First-principles data

r2SCAN meta-GGA predicts that Cu1 Y5 (C2/m, no. 12) has an Y-4d N(EF) per eV per Y atom of 0.88 and a Cu-3d N(EF) per eV per Cu atom of 0.16.
r2SCAN meta-GGA gives Au6 La1 Sr2 (P6/mmm, no. 191) a Sr-4d N(EF) per eV per Sr atom of 0.44, a La-5d N(EF) per eV per La atom of 1.14, a La-4f N(EF) per eV per La atom of 0.16 and an Au-5d N(EF) per eV per Au atom of 0.049.
r2SCAN meta-GGA predicts that Cu2 Ga1 Zn1 (Fm3̄m, no. 225) has a Cu-3d N(EF) per eV per Cu atom of 0.056, a Zn-3d N(EF) per eV per Zn atom of 0.007, a Ga-4s N(EF) per eV per Ga atom of 0.052 and a Ga-4p N(EF) per eV per Ga atom of 0.31.
r2SCAN meta-GGA gives Fe1 Zn3 Zr2 (R3̄m, no. 166) a Zr-4d N(EF) per eV per Zr atom of 0.85, a Fe-3d N(EF) per eV per Fe atom of 1.47 and a Zn-3d N(EF) per eV per Zn atom of 0.018.
r2SCAN+rVV10 gives Ca5 Sb2 (C2/c, no. 15) a Ca-3d N(EF) per eV per Ca atom of 0.42, a Sb-5s N(EF) per eV per Sb atom of 0.006 and a Sb-5p N(EF) per eV per Sb atom of 0.080.
r2SCAN meta-GGA gives In1 Ir2 Ni1 Zn2 Zr3 (Amm2, no. 38) a Zr-4d N(EF) per eV per Zr atom of 0.83, a Ni-3d N(EF) per eV per Ni atom of 0.43, an Ir-5d N(EF) per eV per Ir atom of 0.38, a Zn-3d N(EF) per eV per Zn atom of 0.012, an In-5s N(EF) per eV per In atom of 0.042 and an In-5p N(EF) per eV per In atom of 0.48.
r2SCAN meta-GGA gives Na2 Pa1 Pu1 S4 (P2/m, no. 10) a Pa-6d N(EF) per eV per Pa atom of 0.32, a Pa-5f N(EF) per eV per Pa atom of 0.77, a Pu-6d N(EF) per eV per Pu atom of 0.16, a Pu-5f N(EF) per eV per Pu atom of 1.10 and a S-3p N(EF) per eV per S atom of 0.036.
r2SCAN meta-GGA gives C4 K1 O12 Zn3 (R32, no. 155) a Zn-3d N(EF) per eV per Zn atom of 0.12, a C-2p N(EF) per eV per C atom of 0.002 and an O-2p N(EF) per eV per O atom of 0.43.